First-principles data

With r²SCAN's bands fitted to HSE06's (with spin-orbit coupling), we obtain for half-Heusler NiSbSc [F$\bar{4}$3m, no. 216] (temperature: 300, bands: hse06, carriers: holes, doping: 19) a band gap of the bands used, in HSE06 with spin-orbit coupling of 0.35 eV.
Calculations on MgZn4S5 [I-4] (temperature: 600, bands: hse06, carriers: electrons, doping: 19) with r²SCAN's bands fitted to HSE06's (with spin-orbit coupling) yield a band gap of the bands used, in HSE06 with spin-orbit coupling of 3.61 eV.